DFT results

Calculations on TiSeS (R3m) with r2SCAN+rVV10 yield an elastic tensor component C11 of 125 GPa, an elastic tensor component C12 of 27.6 GPa, an elastic tensor component C13 of 9.8 GPa, an elastic tensor component C33 of 38.6 GPa, an elastic tensor component C44 of 3.9 GPa and an elastic tensor component C14 of -1.1 GPa.
With DFT (PBEsol), we obtain for Cu2 O4 Sc1 Y1 (P-3m1) an incompressibility of 136 GPa.